La(NO₃)₃ (P2₁/c) was studied in HSE06, where its theoretical smallest direct band-gap energy Eg,dir equals 5.33 eV and its theoretical band gap including spin-orbit coupling equals 5.31 eV. B1 lithium hydride (r2SCAN-optimized structure) was studied in B3LYP, where its theoretical smallest direct band-gap energy Eg,dir equals 4.75 eV. YBi₂OsO₇ (Amm2) was studied in HSE06, where its theoretical smallest direct band-gap energy Eg,dir equals 1.76 eV. NaAsSeS (Cc) was studied in HSE06, where its theoretical smallest direct band-gap energy Eg,dir equals 1.56 eV.